formula & space group & functional & result \\
\hline
AcLuO$_{2}$Se & C2/m & r²SCAN & volume of the conventional unit cell 391.1 Å³; number of formula units Z 4 \\
B$_{2}$O$_{2}$S & P1 & r2SCAN+rVV10 & volume of the conventional unit cell (Z = 2) 136.4 Å³ \\
La$_{2}$HfO$_{2}$ & I4/mmm & GGA-PBEsol & volume of the conventional unit cell 238.6 Å³; number of formula units Z 2 \\
CsLuAu$_{2}$Sb$_{2}$ & P6$_{3}$/mmc & GGA-PBEsol & volume of the conventional unit cell (Z = 2) 347.8 Å³ \\
CuSe2 & Pnnm & r²SCAN & volume of the conventional unit cell (6 atoms) 117.4 Å³ \\
Ag$_{8}$InSn$_{3}$ & Imm2 & SevenNet-0 (machine-learned potential) & volume of the conventional unit cell 486.4 Å³; number of formula units Z 2 \\
MgAg$_{3}$Sn & R$\bar{3}$m & r2SCAN+rVV10 & volume of the conventional unit cell (hexagonal axes) 557.4 Å³; number of formula units Z 6 \\
Dy2O2Se & P-3m1 & r²SCAN & volume of the conventional unit cell 85.90 Å³; number of atoms in the cell 5 \\
W$_{6}$CoPt & P4/mmm & GGA-PBEsol & volume of the conventional unit cell (8 atoms) 118.8 Å³ \\
BiAu$_{3}$I$_{6}$ & P$\bar{3}$1m & r2SCAN+rVV10 & volume of the conventional unit cell (Z = 2) 762.2 Å³ \\
Cs$_{2}$PdH$_{2}$ & I4/mmm & DFT-LDA & volume of the conventional unit cell 235.3 Å³; number of formula units Z 2 \\
Sc$_{3}$BTl & Pm$\bar{3}$m & PET-OMAD-S (machine-learned potential) & volume of the conventional unit cell 99.08 Å³; number of formula units Z 1 \\
W$_{7}$Nb & P$\bar{4}$m2 & GFN1-xTB (tight binding) & volume of the conventional unit cell (Z = 1) 139.1 Å³ \\
TiTa$_{3}$Nb$_{2}$C$_{6}$ & P3m1 & AM05 & volume of the conventional unit cell (12 atoms) 129.1 Å³ \\
Sr$_{2}$ZrTiO$_{6}$ & P4/mmm & GGA-PBEsol & volume of the conventional unit cell 129.9 Å³; number of atoms in the cell 10; volume per atom 12.99 Å³ \\
CuO & P63mc & r²SCAN & volume of the conventional unit cell (4 atoms) 44.30 Å³ \\